First-principles data

- ZrTiSe4 (space group P2/m): rVV10 smallest first-neighbour distance of zirconium 2.702 Å, longest center-to-vertex distance in the Zr coordination polyhedron 2.704 Å